DFT results

[r2SCAN] Pt3SnBi2 (Cmcm): energy above hull (E_hull) = 16 meV per atom, cohesive energy = 4.52 eV/atom, DOS at EF = 0.42 per eV per atom, bare linear specific-heat coefficient γb = 5.88 mJ/(mol K²), ρ = 14.02 g/cm^3, formation energy E_f calculated with spin–orbit coupling (SOC) = -0.278 eV/atom
[PBEsol+DMFT] D019 MoCo3 (P63/mmc), under uniaxial strain of -1% in the [1-100] direction: electronic specific heat coefficient = 17.804 mJ/(mol K²)
[r2SCAN+rVV10] Hg2SnSe4 (I-4): constant-volume heat capacity at 50 K = 84.7 J/(mol K), constant-volume heat capacity at 100 K = 133.7 J/(mol K), constant-volume heat capacity at 200 K = 161.7 J/(mol K), constant-volume heat capacity at 298 K = 168.7 J/(mol K), constant-volume heat capacity at 600 K = 172.9 J/(mol K), constant-volume heat capacity at 1000 K = 174.3 J/(mol K)
[r2SCAN] Hf2Be2Tl (Cmmm): energy above hull (E_hull) = 0.0 meV per atom, cohesive energy = 4.69 eV/atom, DOS at EF = 0.42 per eV per atom, bare linear specific-heat coefficient γb = 4.90 mJ/(mol K²), ρ = 11.7 g/cm^3, formation energy E_f calculated with spin–orbit coupling (SOC) = -0.231 eV/atom
[PBEsol+DMFT] ZrMnCoGe (F-43m): electronic specific heat coefficient = 0.680 mJ/(mol K²)
[PBEsol] Lu2Se3 (C2/m): frequency of the lowest Γ-point optical mode (negative values denote imaginary frequencies) = 62.65 1/cm, mean linear expansion coefficient α at 300 K = 10.66 10⁻⁶/K, heat-capacity-weighted average of the mode Grüneisen parameters at 300 K = 0.979, heat capacity at 300 K under constant pressure = 121.65 J/(mol K), S at 298.15 K = 200.15 J/(mol K)
[r2SCAN+rVV10] SbAs2Se6 (C2/c): energy above hull (E_hull) = 111 meV per atom, cohesive energy = 2.84 eV/atom, DOS at EF = 0.28 per eV per atom, bare linear specific-heat coefficient γb = 5.94 mJ/(mol K²), ρ = 5.43 g/cm^3, formation energy E_f calculated with spin–orbit coupling (SOC) = -0.044 eV/atom
[PET-OMAD-S (machine-learned potential)] BaPbHf2O6 (Imm2): frequency of the lowest Γ-point optical mode (negative values denote imaginary frequencies) = 25.42 1/cm, mean linear expansion coefficient α at 300 K = 3.730 10⁻⁶/K, heat-capacity-weighted average of the mode Grüneisen parameters at 300 K = 0.654, heat capacity at 300 K under constant pressure = 210.7 J/(mol K), S at 298.15 K = 278.0 J/(mol K)